compound  symmetry  functional  remark  net moment per formula unit [μB]
trigonal Li5Ta6Se12 (lithium tantalum selenide)  P31m  r2SCAN meta-GGA  -  0.00
Ti6Sb2S  P-62m  r2SCAN meta-GGA  -  0.71
trigonal Li3LuP2 (lithium lutetium phosphide)  P-3m1  r2SCAN meta-GGA  -  0.00
monoclinic CsRuO3 (cesium ruthenium oxide)  P2_1/c  DFT (PBEsol)  not the ground state; doubtful  1.0
rhombohedral KTaF6 (potassium hexafluorotantalate(V))  R-3m  r2SCAN0  -  0.00
Ba2CrNbO6  Fm-3m  PBEsol+SOC  not the ground state  3.00
trigonal Rb3RaH5 (rubidium radium hydride)  P-3m1  r2SCAN meta-GGA  -  0.00
TiMnO4  Pmn21  DFT (PBEsol)  not the ground state  3.0